Computed values

r2SCAN meta-GGA predicts that barium calcium bismuth fluoride (BaCaBiF) [P4/nmm, tetragonal] (remark: without LO-TO splitting) has a top zone-centre optical mode of 221 cm^-1.
r²SCAN+U gives indium chromium fluoride (In₃CrF₆) [Fm3̄m, cubic] (remark: has imaginary modes; without LO-TO splitting) a top zone-centre optical mode of 507 cm^-1.
r2SCAN meta-GGA predicts that rubidium gallium chromium oxide (RbGaCr₂O₈) [C2/m, monoclinic] (remark: without LO-TO splitting) has a top zone-centre optical mode of 1038 cm^-1.
r2SCAN meta-GGA gives LaIr2O6 [P-31m] (remark: without LO-TO splitting) a top zone-centre optical mode of 682 cm^-1.